First-principles data

SrAg₃Si₂ in P6/mmm by GGA-PBEsol => conventional cell volume 116.5 Å³, number of atoms in the cell 6
ZrTaC2 in Pmm2 by GGA-PBEsol => conventional cell volume (12 atoms) 141.1 Å³
V₂O₅ in C2/m by PBE+U (remark: doubtful: it relaxed to a cell whose proportions differ from the given one's by over 8%) => conventional cell volume 192.9 Å³, number of formula units Z 2
CoNiGa₈ in P4/mmm by r²SCAN => conventional cell volume (10 atoms) 168.4 Å³
NaAlS₂ in R3m by GGA-PBEsol => conventional cell volume (hexagonal axes) 214.9 Å³, number of atoms in the cell 12
SrCaSeS in R3m by r2SCAN+rVV10 => conventional cell volume (hexagonal axes) 317.8 Å³, number of formula units Z 3
KMoF₄ in C2/c by HSE => conventional cell volume (24 atoms) 401.3 Å³
Zn in P6₃/mmc by r2SCAN+rVV10 => conventional cell volume (4 atoms) 56.88 Å³